DFT results

When La1 N2 Pa1 Te1 in I4mm, #107 is calculated with DFT-r2SCAN, the bulk modulus is 86 GPa.